{"compound": "AgTiO(AsO4)", "space_group": "Pna21", "method": "r²SCAN+rVV10", "bulk modulus B [GPa]": 67}
{"compound": "CuCr2PaO8", "space_group": "I-4m2", "method": "r²SCAN+U", "energy above the convex hull [meV per atom]": 166, "density [g/cc]": 5.78, "ΔE_f with SOC [eV atom⁻¹]": -2.186}
{"compound": "La3Mg3Pd2Au", "space_group": "P-62m", "method": "DFT-r2SCAN", "bulk resistivity times mean free path along the axis where the product is largest [×10⁻¹⁶ Ω m²]": 26.2}
{"compound": "LiBeH3", "space_group": "P-1", "method": "DFT-r2SCAN", "mean Bader effective charge Q_B of Li [e]": 0.89, "mean Bader effective charge Q_B of Be [e]": 1.64, "mean Bader effective charge Q_B of H [e]": -0.85}
{"compound": "Cs2Ac2PuO6", "space_group": "C2/m", "method": "DFT-r2SCAN", "Pu–O nearest-neighbor distance [angstrom]": 2.22, "Ac–O nearest-neighbor distance [angstrom]": 2.48, "Cs–O nearest-neighbor distance [angstrom]": 3.11}
{"compound": "ordered SrGa1.5Al2.5", "space_group": "P-4m2", "method": "DFT-HSE06", "DOS within ~0.2 eV of E_F [states/eV per atom]": 0.189}
{"compound": "NaMgSb", "space_group": "P4/nmm", "method": "r²SCAN+rVV10", "average on-site force constant of Na [N/m]": 20, "average on-site force constant of Mg [N/m]": 75, "average on-site force constant of Sb [N/m]": 85}
{"compound": "Sr3BiGaO6", "space_group": "P21/c", "method": "DFT-r2SCAN", "shear elastic modulus [GPa]": 50.3, "Young's modulus (Y) [GPa]": 126, "Poisson's ratio σ": 0.25, "density [g/cc]": 6.26, "inverse volume compressibility [GPa]": 81.7, "universal anisotropy index A^U": 0.20}
{"compound": "ordered IrGe0.5Si0.5", "space_group": "Pmn21", "method": "DFT-r2SCAN", "Re(ε) at 633 nm": 9.4, "ε_2 at 633 nm": 9.2}
{"compound": "InGe2Te3", "space_group": "P-3m1", "method": "DFT-PBEsol", "softest optical mode frequency at q = 0 (negative if unstable) [cm^-1]": 52.15, "phonon-limited in-plane resistivity ρ_ab at 300 K [uOhm cm]": 54.71, "c-axis ρ_e-ph at 300 K [uOhm cm]": 46.38, "λ": 0.807, "electron mean free path at 300 K [nm]": 4.263}
{"compound": "Fe7Zn", "space_group": "I4/mmm", "method": "DFT-r2SCAN", "interband ε_2 at 0.5 eV": 94, "interband ε_2 at 0.75 eV": 56, "interband ε_2 at 1 eV": 39, "interband ε_2 at 1.25 eV": 23, "interband ε_2 at 1.5 eV": 18, "interband ε_2 at 2 eV": 16}
{"compound": "VI2", "space_group": "R-3m", "method": "r²SCAN+U+rVV10", "m_n* parallel to the (001) plane [m0]": 2.1, "electron effective mass along [001] [m0]": 15}